{"compound": "Na2Ti2As2O", "space_group": "I4/mmm", "method": "rev-vdW-DF2", "unit cell volume [Å³]": 249.3, "number of formula units Z": 2, "volume per atom [Å³]": 17.81}